Compound; Space group; Case; Functional; Result
FePr2BaS5; #140; -; r2SCAN; sulfur 3p band centre (filled states only, valence band top at zero) -3.41 eV
Pb2Rh3Ba; #191; -; PET-OMAD-S (machine-learned potential); "Hill shear modulus 50.63 GPa; E_Hill 130.1 GPa; second-order elastic constant C11 143.7 GPa; second-order elastic constant C12 52.64 GPa; second-order elastic constant C13 83.07 GPa; second-order elastic constant C33 221.0 GPa"
Al5Sr3Ba2Ge; #187; -; r2SCAN; ρλ product along the least favorable axis 101 ×10⁻¹⁶ Ω m²
Zn2CaSr3; #99; (110) facet, 10.9 Å film; PBEsol; WF 2.78 eV
Ni4Mg3Sc; #123; -; r2SCAN; "Im ε_inter at ħω = 3 eV 12; Im ε_inter at ħω = 5 eV 5.5"
GaIn4As4Sb; #119; +1.5% biaxial strain in the (001) plane, other dimensions held; r2SCAN; "average nearest-neighbour interatomic distance 2.651 Å; shortest bond length from Ga to its first coordination sphere 2.556 Å; longest center-to-vertex distance in the Ga coordination polyhedron 2.556 Å"
UPO4F; #62; -; HSE06; computed min. direct gap 3.36 eV
MoVTi3; #11; -; r2SCAN; elastic stiffness C46 -0.6 GPa
Mo3RbS3; #176; -; r2SCAN; enthalpy of formation -0.96 eV/atom
CrCo5As; P4/mmm; -; r2SCAN; bulk modulus K 157 GPa
NpTl3F7; #8; -; r2SCAN+U; "distance to the convex hull 3 meV per atom; ρ 7.29 g cm⁻³"
Ag3MnSe4; #121; spins alternating (110) planes; HSE06; computed band gap 0.00 eV